First-principles data

At the r2SCAN meta-GGA level, monoclinic lanthanum oxyorthosilicate (La2SiO5) shows a vibrational entropy (50 K) of 12.0 J/(mol K), a vibrational entropy (100 K) of 44.8 J/(mol K), a vibrational entropy (200 K) of 112.0 J/(mol K), a vibrational entropy (298 K) of 166.4 J/(mol K), a vibrational entropy (600 K) of 283.2 J/(mol K) and a vibrational entropy (1000 K) of 379.2 J/(mol K).

According to r2SCAN meta-GGA, ordered Ga0.75Al0.25N in #6 has a vibrational entropy (50 K) of 0.8 J/(mol K), a vibrational entropy (100 K) of 5.4 J/(mol K), a vibrational entropy (200 K) of 17.2 J/(mol K), a vibrational entropy (298 K) of 28.8 J/(mol K), a vibrational entropy (600 K) of 56.8 J/(mol K) and a vibrational entropy (1000 K) of 80.4 J/(mol K).

According to r2SCAN meta-GGA, Y2(CO3)3 in I213 has a vibrational entropy (50 K) of 20 J/(mol K), a vibrational entropy (100 K) of 73 J/(mol K), a vibrational entropy (200 K) of 172 J/(mol K), a vibrational entropy (298 K) of 251 J/(mol K), a vibrational entropy (600 K) of 424 J/(mol K) and a vibrational entropy (1000 K) of 580 J/(mol K).

At the r²SCAN+U level, Co2FeF6 in #136 shows a vibrational entropy (50 K) of 12.6 J/(mol K), a vibrational entropy (100 K) of 54.0 J/(mol K), a vibrational entropy (200 K) of 144.0 J/(mol K), a vibrational entropy (298 K) of 215.1 J/(mol K), a vibrational entropy (600 K) of 359.1 J/(mol K) and a vibrational entropy (1000 K) of 470.7 J/(mol K).

At the r2SCAN meta-GGA level, Ba2TiO3(TeO3) in #146 shows a vibrational entropy (50 K) of 33 J/(mol K), a vibrational entropy (100 K) of 94 J/(mol K), a vibrational entropy (200 K) of 198 J/(mol K), a vibrational entropy (298 K) of 276 J/(mol K), a vibrational entropy (600 K) of 433 J/(mol K) and a vibrational entropy (1000 K) of 557 J/(mol K).

At the r2SCAN meta-GGA level, caesium hydrogen selenate (CsHSeO4) in #14 shows a vibrational entropy (50 K) of 37.8 J/(mol K), a vibrational entropy (100 K) of 80.5 J/(mol K), a vibrational entropy (200 K) of 140.7 J/(mol K), a vibrational entropy (298 K) of 184.1 J/(mol K), a vibrational entropy (600 K) of 277.9 J/(mol K) and a vibrational entropy (1000 K) of 357.0 J/(mol K).

At the r²SCAN+U level, SrLaMo2O8 in #82 shows a vibrational entropy (50 K) of 23 J/(mol K), a vibrational entropy (100 K) of 79 J/(mol K), a vibrational entropy (200 K) of 187 J/(mol K), a vibrational entropy (298 K) of 272 J/(mol K), a vibrational entropy (600 K) of 452 J/(mol K) and a vibrational entropy (1000 K) of 598 J/(mol K).

According to r²SCAN+U, CsCoCl3·2H2O in #54 has a vibrational entropy (50 K) of 41 J/(mol K), a vibrational entropy (100 K) of 102 J/(mol K), a vibrational entropy (200 K) of 200 J/(mol K), a vibrational entropy (298 K) of 271 J/(mol K), a vibrational entropy (600 K) of 415 J/(mol K) and a vibrational entropy (1000 K) of 530 J/(mol K).

According to r2SCAN meta-GGA, ZnBeGe2N4 in I-4 has a vibrational entropy (50 K) of 3.2 J/(mol K), a vibrational entropy (100 K) of 20.0 J/(mol K), a vibrational entropy (200 K) of 64.0 J/(mol K), a vibrational entropy (298 K) of 108.0 J/(mol K), a vibrational entropy (600 K) of 216.8 J/(mol K) and a vibrational entropy (1000 K) of 311.2 J/(mol K).

At the r2SCAN meta-GGA level, Nb5Ge3 in #140 shows a vibrational entropy (50 K) of 12.8 J/(mol K), a vibrational entropy (100 K) of 63.2 J/(mol K), a vibrational entropy (200 K) of 162.4 J/(mol K), a vibrational entropy (298 K) of 232.8 J/(mol K), a vibrational entropy (600 K) of 366.4 J/(mol K) and a vibrational entropy (1000 K) of 467.2 J/(mol K).

According to r²SCAN+U, CdV2(P2O7)2 in #2 has a vibrational entropy (50 K) of 25 J/(mol K), a vibrational entropy (100 K) of 88 J/(mol K), a vibrational entropy (200 K) of 223 J/(mol K), a vibrational entropy (298 K) of 340 J/(mol K), a vibrational entropy (600 K) of 617 J/(mol K) and a vibrational entropy (1000 K) of 859 J/(mol K).

According to r2SCAN meta-GGA, silver metaphosphate (AgPO3) in #14 has a vibrational entropy (50 K) of 19.0 J/(mol K), a vibrational entropy (100 K) of 44.5 J/(mol K), a vibrational entropy (200 K) of 85.0 J/(mol K), a vibrational entropy (298 K) of 116.5 J/(mol K), a vibrational entropy (600 K) of 185.0 J/(mol K) and a vibrational entropy (1000 K) of 243.0 J/(mol K).

At the r2SCAN meta-GGA level, SrNi12B6 in #166 shows a vibrational entropy (50 K) of 17 J/(mol K), a vibrational entropy (100 K) of 91 J/(mol K), a vibrational entropy (200 K) of 266 J/(mol K), a vibrational entropy (298 K) of 408 J/(mol K), a vibrational entropy (600 K) of 705 J/(mol K) and a vibrational entropy (1000 K) of 939 J/(mol K).

At the r2SCAN meta-GGA level, Lu2O3 in Ia-3 shows a vibrational entropy (50 K) of 8.5 J/(mol K), a vibrational entropy (100 K) of 30.0 J/(mol K), a vibrational entropy (200 K) of 73.5 J/(mol K), a vibrational entropy (298 K) of 110.5 J/(mol K), a vibrational entropy (600 K) of 187.5 J/(mol K) and a vibrational entropy (1000 K) of 249.0 J/(mol K). As measured, Lu2O3 (Ia-3) has a standard entropy of 109.96 J/(mol K) (298.15 K).

At the r2SCAN meta-GGA level, Pr3Si2S8I in #15 shows a vibrational entropy (50 K) of 53 J/(mol K), a vibrational entropy (100 K) of 148 J/(mol K), a vibrational entropy (200 K) of 309 J/(mol K), a vibrational entropy (298 K) of 427 J/(mol K), a vibrational entropy (600 K) of 654 J/(mol K) and a vibrational entropy (1000 K) of 829 J/(mol K).

According to r²SCAN+U, rhombohedral lithium iron(III) phosphate (Li3Fe2(PO4)3) has a vibrational entropy (50 K) of 12 J/(mol K), a vibrational entropy (100 K) of 62 J/(mol K), a vibrational entropy (200 K) of 188 J/(mol K), a vibrational entropy (298 K) of 304 J/(mol K), a vibrational entropy (600 K) of 574 J/(mol K) and a vibrational entropy (1000 K) of 806 J/(mol K).

At the r2SCAN meta-GGA level, Ba2LaNbO6 in R-3 shows a vibrational entropy (50 K) of 37 J/(mol K), a vibrational entropy (100 K) of 100 J/(mol K), a vibrational entropy (200 K) of 207 J/(mol K), a vibrational entropy (298 K) of 286 J/(mol K), a vibrational entropy (600 K) of 445 J/(mol K) and a vibrational entropy (1000 K) of 569 J/(mol K).

According to r²SCAN+rVV10, Ba3Al2P4 in #62 has a vibrational entropy (50 K) of 38.7 J/(mol K), a vibrational entropy (100 K) of 105.3 J/(mol K), a vibrational entropy (200 K) of 216.0 J/(mol K), a vibrational entropy (298 K) of 293.4 J/(mol K), a vibrational entropy (600 K) of 442.8 J/(mol K) and a vibrational entropy (1000 K) of 556.2 J/(mol K).

According to r2SCAN meta-GGA, KCaF3 in Pnma has a vibrational entropy (50 K) of 15.0 J/(mol K), a vibrational entropy (100 K) of 49.0 J/(mol K), a vibrational entropy (200 K) of 108.5 J/(mol K), a vibrational entropy (298 K) of 151.0 J/(mol K), a vibrational entropy (600 K) of 233.5 J/(mol K) and a vibrational entropy (1000 K) of 296.0 J/(mol K).

According to r2SCAN meta-GGA, κ-Zr9Mo4Fe has a vibrational entropy (50 K) of 48 J/(mol K), a vibrational entropy (100 K) of 168 J/(mol K), a vibrational entropy (200 K) of 364 J/(mol K), a vibrational entropy (298 K) of 494 J/(mol K), a vibrational entropy (600 K) of 732 J/(mol K) and a vibrational entropy (1000 K) of 909 J/(mol K).

At the r2SCAN meta-GGA level, LaIn(AsO4)2 in I-4 shows a vibrational entropy (50 K) of 18 J/(mol K), a vibrational entropy (100 K) of 65 J/(mol K), a vibrational entropy (200 K) of 160 J/(mol K), a vibrational entropy (298 K) of 239 J/(mol K), a vibrational entropy (600 K) of 415 J/(mol K) and a vibrational entropy (1000 K) of 559 J/(mol K).

At the r²SCAN+rVV10 level, Mg2In2Se4S in #164 shows a vibrational entropy (50 K) of 48.6 J/(mol K), a vibrational entropy (100 K) of 124.2 J/(mol K), a vibrational entropy (200 K) of 245.7 J/(mol K), a vibrational entropy (298 K) of 328.5 J/(mol K), a vibrational entropy (600 K) of 480.6 J/(mol K) and a vibrational entropy (1000 K) of 594.0 J/(mol K).

At the r2SCAN meta-GGA level, Li2CuW2O8 in #2 shows a vibrational entropy (50 K) of 16 J/(mol K), a vibrational entropy (100 K) of 56 J/(mol K), a vibrational entropy (200 K) of 151 J/(mol K), a vibrational entropy (298 K) of 237 J/(mol K), a vibrational entropy (600 K) of 425 J/(mol K) and a vibrational entropy (1000 K) of 581 J/(mol K).

According to r2SCAN meta-GGA, Mg6CdZnO8 in #123 has a vibrational entropy (50 K) of 8 J/(mol K), a vibrational entropy (100 K) of 46 J/(mol K), a vibrational entropy (200 K) of 166 J/(mol K), a vibrational entropy (298 K) of 280 J/(mol K), a vibrational entropy (600 K) of 523 J/(mol K) and a vibrational entropy (1000 K) of 718 J/(mol K).

According to r2SCAN meta-GGA, Zn3Ta2O8 in #15 has a vibrational entropy (50 K) of 23 J/(mol K), a vibrational entropy (100 K) of 77 J/(mol K), a vibrational entropy (200 K) of 182 J/(mol K), a vibrational entropy (298 K) of 272 J/(mol K), a vibrational entropy (600 K) of 465 J/(mol K) and a vibrational entropy (1000 K) of 624 J/(mol K).

According to r²SCAN+U, BaMn2O(PO4)2 in #5 has a vibrational entropy (50 K) of 22 J/(mol K), a vibrational entropy (100 K) of 71 J/(mol K), a vibrational entropy (200 K) of 171 J/(mol K), a vibrational entropy (298 K) of 256 J/(mol K), a vibrational entropy (600 K) of 448 J/(mol K) and a vibrational entropy (1000 K) of 612 J/(mol K).

According to r²SCAN+rVV10, Cd4BeSe5 in #82 has a vibrational entropy (50 K) of 69 J/(mol K), a vibrational entropy (100 K) of 161 J/(mol K), a vibrational entropy (200 K) of 296 J/(mol K), a vibrational entropy (298 K) of 386 J/(mol K), a vibrational entropy (600 K) of 554 J/(mol K) and a vibrational entropy (1000 K) of 680 J/(mol K).

At the r2SCAN meta-GGA level, InHf3F15 in R-3c shows a vibrational entropy (50 K) of 30 J/(mol K), a vibrational entropy (100 K) of 110 J/(mol K), a vibrational entropy (200 K) of 285 J/(mol K), a vibrational entropy (298 K) of 431 J/(mol K), a vibrational entropy (600 K) of 730 J/(mol K) and a vibrational entropy (1000 K) of 963 J/(mol K).

According to r2SCAN meta-GGA, Ag2BeSiS4 in #82 has a vibrational entropy (50 K) of 36.8 J/(mol K), a vibrational entropy (100 K) of 86.4 J/(mol K), a vibrational entropy (200 K) of 168.8 J/(mol K), a vibrational entropy (298 K) of 232.8 J/(mol K), a vibrational entropy (600 K) of 360.0 J/(mol K) and a vibrational entropy (1000 K) of 459.2 J/(mol K).

At the r2SCAN meta-GGA level, ZrP2S6 in #84 shows a vibrational entropy (50 K) of 25.2 J/(mol K), a vibrational entropy (100 K) of 75.6 J/(mol K), a vibrational entropy (200 K) of 167.4 J/(mol K), a vibrational entropy (298 K) of 237.6 J/(mol K), a vibrational entropy (600 K) of 378.9 J/(mol K) and a vibrational entropy (1000 K) of 490.5 J/(mol K).

According to r²SCAN+rVV10, SrAl2Cl8 in P2/c has a vibrational entropy (50 K) of 59 J/(mol K), a vibrational entropy (100 K) of 151 J/(mol K), a vibrational entropy (200 K) of 286 J/(mol K), a vibrational entropy (298 K) of 380 J/(mol K), a vibrational entropy (600 K) of 561 J/(mol K) and a vibrational entropy (1000 K) of 698 J/(mol K).

At the r2SCAN meta-GGA level, Dy3GaS6 in #36 shows a vibrational entropy (50 K) of 33 J/(mol K), a vibrational entropy (100 K) of 102 J/(mol K), a vibrational entropy (200 K) of 223 J/(mol K), a vibrational entropy (298 K) of 311 J/(mol K), a vibrational entropy (600 K) of 477 J/(mol K) and a vibrational entropy (1000 K) of 602 J/(mol K).